Simulation summary

- silicon disulfide (P6222): r2SCAN unit cell volume (Z = 3) 236.7 Å³, volume per atom 26.30 Å³
- Ta3Ir (Pm-3n): BEEF-vdW unit-cell volume 138.4 Å³, number of formula units Z 2
- NiGeO3 (R3c): rigid-ion Morse (force field) (remark: not the ground state) cell volume V (hexagonal axes, 30 atoms) 284.6 Å³, volume per atom 9.487 Å³
- ScGa2 (Imma): r2SCAN cell volume V (Z = 4) 212.4 Å³